Calculated properties

| Formula | Symmetry | Method | Result |
|---|---|---|---|
| AlPSeS3 | No. 1 | DFT-r2SCAN | elastic constant C24 -3.2 GPa; elastic constant C25 1.3 GPa; elastic constant C26 -2.3 GPa; elastic constant C34 -1.8 GPa; elastic constant C35 1.7 GPa; elastic constant C36 1.2 GPa |
| Eu3Ga2As4 | No. 15 | r²SCAN+rVV10 | elastic constant C46 -0.2 GPa |